Simulation summary

Formula & Space group & Case & Theory & Remark & Maximum zone-center phonon frequency (no LO-TO splitting) [1/cm] \\
\hline
BaSiP$_{2}$O$_{8}$ & #12 & -3% uniaxial strain along [010] & PBEsol & without LO-TO splitting & 1200 \\
Sr2RuAlO6 & Fm-3m & +1.5% biaxial strain in the (001) plane & PBEsol & not the ground state; without LO-TO splitting & 790 \\
InN$_{2}$H$_{5}$F$_{2}$ & #14 & - & r2SCAN+rVV10 & without LO-TO splitting & 3508 \\
mullite-type Al$_{5}$O$_{9}$B & - & - & r²SCAN & without LO-TO splitting & 1410 \\